ScAl3N4 (Cm) was studied in r²SCAN, where its frequency of the most intense Raman mode equals 751 cm^-1, its area percentage of the strongest Raman peak equals 15, its scattering efficiency of the strongest Raman line equals 41 ×10⁻⁹ per cm per sr, its Raman efficiency summed over all modes equals 280 ×10⁻⁹ per cm per sr and its isotropic average of the electronic dielectric tensor equals 4.81.
Zn5SeS4 (P3m1) was studied in r²SCAN, where its frequency of the most intense Raman mode equals 274 cm^-1, its area percentage of the strongest Raman peak equals 20, its scattering efficiency of the strongest Raman line equals 13 ×10⁻⁹ per cm per sr, its Raman efficiency summed over all modes equals 65 ×10⁻⁹ per cm per sr and its isotropic average of the electronic dielectric tensor equals 5.57.
LaRh(BO3)2 (R-3) was studied in r²SCAN, where its frequency of the most intense Raman mode equals 647 cm^-1, its area percentage of the strongest Raman peak equals 40, its scattering efficiency of the strongest Raman line equals 310 ×10⁻⁹ per cm per sr, its Raman efficiency summed over all modes equals 760 ×10⁻⁹ per cm per sr and its isotropic average of the electronic dielectric tensor equals 4.35.
Within r²SCAN, LuBiO3 (R3c) is found to have a frequency of the most intense Raman mode of 72 cm^-1, an area percentage of the strongest Raman peak of 24, a scattering efficiency of the strongest Raman line of 870 ×10⁻⁹ per cm per sr, a Raman efficiency summed over all modes of 3600 ×10⁻⁹ per cm per sr and an isotropic average of the electronic dielectric tensor of 5.00.
Ag2SiTe3 (Cmc2_1) was studied in r²SCAN+rVV10 and r²SCAN, where its frequency of the most intense Raman mode equals 135 cm^-1, its area percentage of the strongest Raman peak equals 23, its scattering efficiency of the strongest Raman line equals 8700 ×10⁻⁹ per cm per sr, its Raman efficiency summed over all modes equals 38000 ×10⁻⁹ per cm per sr and its isotropic average of the electronic dielectric tensor equals 10.17.
Within r²SCAN, Zn4SeS3 (P-43m) is found to have a frequency of the most intense Raman mode of 212 cm^-1, an area percentage of the strongest Raman peak of 44, a scattering efficiency of the strongest Raman line of 25 ×10⁻⁹ per cm per sr, a Raman efficiency summed over all modes of 57 ×10⁻⁹ per cm per sr and an isotropic average of the electronic dielectric tensor of 5.66.
Sr2GaAlS5 (Cmc2_1) was studied in r²SCAN, where its frequency of the most intense Raman mode equals 326 cm^-1, its area percentage of the strongest Raman peak equals 23, its scattering efficiency of the strongest Raman line equals 290 ×10⁻⁹ per cm per sr, its Raman efficiency summed over all modes equals 1300 ×10⁻⁹ per cm per sr and its isotropic average of the electronic dielectric tensor equals 5.15.
Within r²SCAN, YScO2S (P4mm) is found to have a frequency of the most intense Raman mode of 572 cm^-1, an area percentage of the strongest Raman peak of 27, a scattering efficiency of the strongest Raman line of 140 ×10⁻⁹ per cm per sr, a Raman efficiency summed over all modes of 500 ×10⁻⁹ per cm per sr and an isotropic average of the electronic dielectric tensor of 4.56.
Within r²SCAN, IrNb3(PO4)6 (R3) is found to have a frequency of the most intense Raman mode of 1235 cm^-1, an area percentage of the strongest Raman peak of 50, a scattering efficiency of the strongest Raman line of 7500 ×10⁻⁹ per cm per sr, a Raman efficiency summed over all modes of 15000 ×10⁻⁹ per cm per sr and an isotropic average of the electronic dielectric tensor of 3.86.
Within r²SCAN+rVV10 and r²SCAN, wurtz-stannite AgCd2GaSe4 (Pmn2_1) is found to have a frequency of the most intense Raman mode of 152 cm^-1, an area percentage of the strongest Raman peak of 43, a scattering efficiency of the strongest Raman line of 1600 ×10⁻⁹ per cm per sr, a Raman efficiency summed over all modes of 3700 ×10⁻⁹ per cm per sr and an isotropic average of the electronic dielectric tensor of 6.86.
NaCaIrH6 (F-43m) was studied in r²SCAN, where its frequency of the most intense Raman mode equals 837 cm^-1, its area percentage of the strongest Raman peak equals 52, its scattering efficiency of the strongest Raman line equals 930 ×10⁻⁹ per cm per sr, its Raman efficiency summed over all modes equals 1800 ×10⁻⁹ per cm per sr and its isotropic average of the electronic dielectric tensor equals 3.66.
Ag2BiO3 (Pnn2) was studied in r²SCAN, where its frequency of the most intense Raman mode equals 486 cm^-1, its area percentage of the strongest Raman peak equals 46, its scattering efficiency of the strongest Raman line equals 71000 ×10⁻⁹ per cm per sr, its Raman efficiency summed over all modes equals 160000 ×10⁻⁹ per cm per sr and its isotropic average of the electronic dielectric tensor equals 8.43.
Cu2ZnTiS4 (I-42m) was studied in r²SCAN, where its frequency of the most intense Raman mode equals 363 cm^-1, its area percentage of the strongest Raman peak equals 53, its scattering efficiency of the strongest Raman line equals 9900 ×10⁻⁹ per cm per sr, its Raman efficiency summed over all modes equals 19000 ×10⁻⁹ per cm per sr and its isotropic average of the electronic dielectric tensor equals 9.91.
Within r²SCAN, PtF4 (platinum tetrafluoride) (Fdd2) is found to have a frequency of the most intense Raman mode of 565 cm^-1, an area percentage of the strongest Raman peak of 32, a scattering efficiency of the strongest Raman line of 1400 ×10⁻⁹ per cm per sr, a Raman efficiency summed over all modes of 4400 ×10⁻⁹ per cm per sr and an isotropic average of the electronic dielectric tensor of 3.61.
Within r²SCAN+rVV10 and r²SCAN, Au2O(SeO3)2 (Pba2) is found to have a frequency of the most intense Raman mode of 474 cm^-1, an area percentage of the strongest Raman peak of 26, a scattering efficiency of the strongest Raman line of 850 ×10⁻⁹ per cm per sr, a Raman efficiency summed over all modes of 3300 ×10⁻⁹ per cm per sr and an isotropic average of the electronic dielectric tensor of 5.09.
Within r²SCAN, Li2PO2N (Cmc2_1) is found to have a frequency of the most intense Raman mode of 688 cm^-1, an area percentage of the strongest Raman peak of 24, a scattering efficiency of the strongest Raman line of 24 ×10⁻⁹ per cm per sr, a Raman efficiency summed over all modes of 100 ×10⁻⁹ per cm per sr and an isotropic average of the electronic dielectric tensor of 2.85.
Within r²SCAN, K3Na4Si3(BF4)F18 (Imm2) is found to have a frequency of the most intense Raman mode of 659 cm^-1, an area percentage of the strongest Raman peak of 28, a scattering efficiency of the strongest Raman line of 5.3 ×10⁻⁹ per cm per sr, a Raman efficiency summed over all modes of 19 ×10⁻⁹ per cm per sr and an isotropic average of the electronic dielectric tensor of 1.82.
Within r²SCAN, AuPO4 (gold(III) phosphate) (C2/c) is found to have a frequency of the most intense Raman mode of 396 cm^-1, an area percentage of the strongest Raman peak of 30, a scattering efficiency of the strongest Raman line of 990 ×10⁻⁹ per cm per sr, a Raman efficiency summed over all modes of 3300 ×10⁻⁹ per cm per sr and an isotropic average of the electronic dielectric tensor of 3.87.
SrZnO2 (strontium zinc oxide) (Pna2_1) was studied in r²SCAN, where its frequency of the most intense Raman mode equals 100 cm^-1, its area percentage of the strongest Raman peak equals 12, its scattering efficiency of the strongest Raman line equals 22 ×10⁻⁹ per cm per sr, its Raman efficiency summed over all modes equals 180 ×10⁻⁹ per cm per sr and its isotropic average of the electronic dielectric tensor equals 3.60.
MoP2O8 (P2_12_12) was studied in r²SCAN+rVV10 and r²SCAN, where its frequency of the most intense Raman mode equals 1028 cm^-1, its area percentage of the strongest Raman peak equals 34, its scattering efficiency of the strongest Raman line equals 200 ×10⁻⁹ per cm per sr, its Raman efficiency summed over all modes equals 600 ×10⁻⁹ per cm per sr and its isotropic average of the electronic dielectric tensor equals 2.97.
RbGaCr2O8 (C2/m) was studied in r²SCAN, where its frequency of the most intense Raman mode equals 967 cm^-1, its area percentage of the strongest Raman peak equals 34, its scattering efficiency of the strongest Raman line equals 360 ×10⁻⁹ per cm per sr, its Raman efficiency summed over all modes equals 1100 ×10⁻⁹ per cm per sr and its isotropic average of the electronic dielectric tensor equals 3.23.
Within r²SCAN, hexagonal terbium indate (P6_3cm) is found to have a frequency of the most intense Raman mode of 607 cm^-1, an area percentage of the strongest Raman peak of 42, a scattering efficiency of the strongest Raman line of 170 ×10⁻⁹ per cm per sr, a Raman efficiency summed over all modes of 420 ×10⁻⁹ per cm per sr and an isotropic average of the electronic dielectric tensor of 4.10.